Calculated properties

chalcopyrite MgSnP2, bands: hse06, direction: fastest, kelvin: 300, field: 100, length: 50, height: 0.55; ensemble Monte Carlo (on r2SCAN's valleys corrected by HSE06, with an input set by hand) (remark: with an input chosen by hand); mean electron velocity over the first 50 nm of travel (E = 100 kV/cm) 2.85 10⁷ cm/s; Monte Carlo electron mobility along the field 1400 cm²/Vs